Simulation summary

Mn2CoZnC (P4/mmm) by vdW-DF-cx (remark: other calculations of this phase find no net moment) → total magnetization 4.53 μB per formula unit
LaBi3S6 (P21/m) by r²SCAN+rVV10 → total magnetic moment 0.00 μB/formula unit
AcIn4 (Imma) by r²SCAN+rVV10 → magnetic moment per formula unit 0.00 μB
FeHg3OF6 (P63mc) by PBE+U → total magnetic moment 0.00 μB per formula unit
C16 Zr2Ni (I4/mcm) by PBE0 → magnetic moment 0.00 μB/formula unit
beta-Ag3VO4 by r²SCAN+rVV10 → total magnetic moment 0.00 μB per formula unit
Ag2FeCuAs2O8 (P-4) by DFT-LDA (remark: another spin order may be lower) → net magnetic moment per f.u. 4.37 μB
LiCu3S2 (P21) by r²SCAN → net magnetic moment 0.00 μB/formula unit
L12 Fe3Ni by DFT-LDA → magnetic moment per formula unit 8.54 μB
MnZrS3 (P21/m) by DFT-LDA (remark: other calculations of this phase find no net moment) → magnetic moment 4.75 μB per formula unit
BaPdH2 (P4/mbm) by GGA-PBEsol → magnetic moment 0.00 μB/formula unit
Ta2N (P63/mmc) by r²SCAN → total spin moment per formula unit 0.00 μB
CaIr2O5 (P-1) by r²SCAN → total spin moment per formula unit 0.00 μB
Sc3Ru3BP2 (P-62m) by r²SCAN → magnetic moment 0.00 μB/formula unit
NaGaOSe (P63/m) by r²SCAN → net magnetic moment 0.00 μB/formula unit
AlNb8B7O32 (I-42m) by r²SCANh → total magnetization 0.00 μB per formula unit
NiPt (R-3m) by r²SCAN → net magnetic moment 1.12 μB/formula unit
NbMnRuIr (F-43m) by HSE → total spin moment per formula unit 4.95 μB
Ti8GeSi7 (P-1) by r²SCAN → net moment 0.00 μB/formula unit
Bi3ScS6 (R-3) by r²SCAN+rVV10 → magnetic moment 0.00 μB per formula unit
Mn2CrO6 (P-31m) by r²SCAN (remark: the magnetic order is undecided) → magnetic moment 0.00 μB per formula unit
MnFeF4 (C2/m) by r²SCAN+U → total magnetic moment 5.00 μB/formula unit
SmZrO2N (Pmn21) by r²SCAN (remark: 4f moments left out) → total magnetic moment 0.00 μB/formula unit
La2NiCu3 (Pmm2) by r²SCAN → total spin moment 0.00 μB/formula unit
Zr3FeSe6 (R-3) by PBEsol+SOC (remark: another spin order may be lower) → total magnetic moment 2.88 μB per formula unit
Ni3SiO5 (Pnma) by r²SCAN+U → total magnetization 0.00 μB per formula unit
Fr2AgCuF6 (I4/mmm) by r²SCAN → net magnetic moment 0.00 μB per formula unit
CsAgCl2 (P2/m) by r²SCAN → total magnetic moment 0.00 μB per formula unit
NaF2(BF4) (P-1) by r²SCAN → magnetic moment 0.00 μB/formula unit
BaPtAu (P-6m2) by r²SCAN → total magnetic moment 0.00 μB per formula unit
NiCr(BO3)2 (R-3) by r²SCAN+U → magnetic moment per formula unit 0.00 μB
CaNi2CuZn2 (Cmmm) by r²SCAN → total spin moment 0.00 μB per formula unit